compound, space group, theory, remark, piezo constant e14 [C/m²], piezo constant e36 [C/m²]
tetragonal Ge1 Mg1 Sb2, I-42d, r2SCAN+rVV10 and r2SCAN, signs depend on the cell's orientation, 0.05, -0.02